Simulation summary

Within hybrid DFT (HSE06), ZnS (P3m1) (-0.5% biaxial strain in the (10-10) plane) is found to have a lowest zone-center optical phonon frequency (negative if imaginary) of 33.44 cm-1.
La<sub>6</sub>PaO<sub>12</sub> (R-3) was studied in DFT (r2SCAN), where its per-atom electron population of the occupied La(5d) states equals 1.1, its occupied La 5d band centre relative to E<sub>F</sub> equals -1.84 eV, its per-atom electron population of the occupied La(4f) states equals 0.2, its occupied La 4f band centre relative to E<sub>F</sub> equals -0.93 eV, its per-atom electron population of the occupied Pa(6d) states equals 1.6 and its occupied Pa 6d band centre relative to E<sub>F</sub> equals -2.55 eV.